Computed values

With r²SCAN+rVV10, we obtain for Pt2TlSe3 (R-3m, rhombohedral) a total spin moment per formula unit of 0.00 μB. With DFT (r2SCAN), we obtain for thortveitite (Sc2Si2O7) (C2/m) a total spin moment per formula unit of 0.00 μB. With TPSS, we obtain for TaTiO4 (I-4m2, tetragonal) a total spin moment per formula unit of 0.79 μB. With DFT (r2SCAN), we obtain for Ni4Cu3CaO12 (Im-3, cubic) a total spin moment per formula unit of 3.0 μB.